Calculated properties

r2SCAN+rVV10 run on Au₂Se₆As₂F₁₂ (space group P1̄, No. 2) finished: principal EFG component Vzz at the As site = 0.69 ×10²¹ V/m², (Vxx − Vyy)/Vzz at the As site = 0.07, modulus of the arsenic nuclear quadrupole coupling e²Qq/h = 5.15 MHz, highest As NQR frequency = 2.58 MHz
r2SCAN run on SnIrRuZr (space group I4̄m2, No. 119) finished: principal EFG component Vzz at the Zr site = -1.26 ×10²¹ V/m², (Vxx − Vyy)/Vzz at the Zr site = 0.00, modulus of the zirconium nuclear quadrupole coupling e²Qq/h = 5.37 MHz, highest Zr NQR frequency = 1.61 MHz, (Vxx − Vyy)/Vzz at the Ru site = 0.00